Simulation summary

C on O's site next to Ga on In's site in bixbyite In2O3 in Ia-3 was studied in DFT-HSE06, where its transition level above valence band (+4/+3) equals 2.15 eV, its transition level below conduction band (+4/+3) equals 0.45 eV, its transition level above valence band (+3/+2) equals 2.26 eV and its transition level below conduction band (+3/+2) equals 0.34 eV.